Calculated properties

With PET-MAD, harmonic, on a structure that the potential relaxed and DFT didn't, we obtain for orthorhombic Hf2SiN4 (space group Pnma, #62) a lowest optical phonon at Γ (negative if imaginary) by a learned potential of 49 cm⁻¹, a highest phonon at Γ without the LO shift by a learned potential of 931 cm⁻¹, a lowest phonon among the waves that double the cell (negative if imaginary) by a learned potential of 50 cm⁻¹, a most imaginary phonon (negative, or 0 if there is none) by a learned potential of 0 cm⁻¹, a top of the phonon spectrum by a learned potential of 991 cm⁻¹ and a mean phonon frequency by a learned potential of 437 cm⁻¹.
Calculations on NaLi3Be2F8 (space group Amm2) (element: Li) with a learned potential, harmonic, on a structure that the potential relaxed and DFT didn't yield a lowest optical phonon at Γ (negative if imaginary) by a learned potential of -32 cm⁻¹, a highest phonon at Γ without the LO shift by a learned potential of 942 cm⁻¹, a lowest phonon among the waves that double the cell (negative if imaginary) by a learned potential of -45 cm⁻¹, a most imaginary phonon (negative, or 0 if there is none) by a learned potential of -45 cm⁻¹ and a top of the phonon spectrum by a learned potential of 989 cm⁻¹.